First-principles data

* LiPdH3 [Pm-3m]: DFT (PBEsol) cell volume V 41.65 Å³, number of atoms in the cell 5, volume per atom 8.330 Å³
* FeSbO4 [Cmmm]: r2SCAN meta-GGA cell volume V 133.2 Å³, number of formula units Z 2
* AlNb$_4$ [Fmmm]: r2SCAN meta-GGA cell volume V (20 atoms) 350.7 Å³
* Sn$_2$PdCa [Cmcm]: r2SCAN meta-GGA cell volume V (16 atoms) 372.0 Å³
* irarsite (IrAsS) [P213]: r2SCAN meta-GGA cell volume V (Z = 4) 196.2 Å³, volume per atom 16.35 Å³
* gray Se: r2SCAN+D3(BJ) cell volume V 81.03 Å³, number of atoms in the cell 3
* NaGeP [R3m]: r2SCAN+rVV10 cell volume V (hexagonal axes, Z = 3) 194.5 Å³
* ZrSiC2 [R3m]: PET-OMat-S (machine-learned potential) cell volume V (hexagonal axes) 162.6 Å³, number of formula units Z 3
* InAlSe$_2$ [Cm]: vdW-DF2 cell volume V 487.2 Å³, number of formula units Z 4
* SnMn$_3$ [P6$_3$/mmc]: PET-OMat-S (machine-learned potential) cell volume V 104.7 Å³, number of atoms in the cell 8, volume per atom 13.09 Å³
* Al$_5$In$_3$P$_6$As$_2$ [R3m]: DFT (PBEsol) cell volume V (hexagonal axes) 1097 Å³, number of formula units Z 3
* InCu$_2$Sc$_3$ [P4/mmm]: r2SCAN meta-GGA cell volume V 112.5 Å³, number of atoms in the cell 6
* Ta$_2$TiTe$_4$ [C2/m]: r2SCAN meta-GGA cell volume V 342.3 Å³, number of atoms in the cell 14
* Ta$_2$K$_3$AsSe$_{11}$ [Cc]: DFT-LDA cell volume V (68 atoms) 1735 Å³
* InCuSb [Fmmm]: vdW-DF-C09 cell volume V 500.2 Å³, number of formula units Z 8, volume per atom 20.84 Å³
* PbCaK$_2$I$_6$ [Fm-3m]: PET-OMAD-S (machine-learned potential) cell volume V 1867 Å³, number of atoms in the cell 40
* AgPd$_3$Zr$_8$ [P4/mmm]: r2SCAN meta-GGA cell volume V (Z = 1) 244.2 Å³, volume per atom 20.35 Å³
* SnBa$_2$SbAs [P2$_1$/m]: r2SCAN+rVV10 cell volume V 383.3 Å³, number of formula units Z 2, volume per atom 38.33 Å³
* Pd3V2S8 [P-3m1]: r2SCAN+D3(BJ) cell volume V (Z = 1) 287.5 Å³
* La2Os2I [P63/mmc]: r2SCAN+rVV10 cell volume V (10 atoms) 286.7 Å³, volume per atom 28.67 Å³
* Pt$_4$Rh$_3$ [Fmmm]: DFT (PBEsol) cell volume V (28 atoms) 402.6 Å³
* hexagonal CdTe: Stillinger-Weber (force field) cell volume V (4 atoms) 135.9 Å³
* AgYSTe [C2/m]: r2SCAN meta-GGA cell volume V (Z = 4) 412.1 Å³
* Al$_2$NiRu [P4/mmm]: DFT (PBE) cell volume V 51.60 Å³, number of atoms in the cell 4
* Al$_3$In$_4$P$_6$Sb [Cm]: PET-MAD-S 1.6 (machine-learned potential) cell volume V (Z = 2) 685.1 Å³
* Cu3Pt2Ag4 [Fmm2]: EAM (force field) cell volume V 530.0 Å³, number of atoms in the cell 36
* RuW$_3$ [Immm]: PET-OMat-S (machine-learned potential) cell volume V 125.6 Å³, number of formula units Z 2, volume per atom 15.70 Å³
* cubic WCaBa$_2$O$_6$: MACE-MPA-0 (machine-learned potential) cell volume V (40 atoms) 619.0 Å³
* Sn2GeSi5 [Pm]: DFT (PBE) cell volume V 194.7 Å³, number of formula units Z 1
* TiP-type MoC: MS2 cell volume V 82.80 Å³, number of formula units Z 4, volume per atom 10.35 Å³
* Pt$_3$TeSe$_5$ [R3]: rev-vdW-DF2 cell volume V (hexagonal axes, Z = 3) 577.4 Å³
* Ca9Si3Sb2 [P-3m1]: r2SCAN meta-GGA cell volume V (Z = 1) 446.0 Å³, volume per atom 31.86 Å³